Computed values

Within r2SCAN+rVV10 shifted to the HSE06 gap, Br4Cs2F2Th (C2/m) is found to have an onset of direct absorption at 1 per μm of 5.68 eV, a computed onset above band gap of 0.36 eV, an onset of direct absorption at 10 per μm of 5.87 eV, a direct absorption at 589 nm of 0.00 per μm and an efficiency of an ideal solar cell 0.5 μm thick by direct absorption of 0.0 %.